According to HSE06, as a correction to r2SCAN+rVV10, the (100) surface of KMgAs (P4/nmm) (remark: about 0.4 eV less on a face of like energy) has a surface ionisation energy by HSE06 of 3.95 eV and a surface electron affinity by HSE06 of 1.66 eV.
At the r2SCAN+rVV10 with HSE06 band edges level, a K vacancy in KNaTe (Pnma, no. 62) (growth conditions most conducive to defect formation) (remark: further charges may be stable) shows a formation energy with Fermi level in mid gap of 0.18 eV.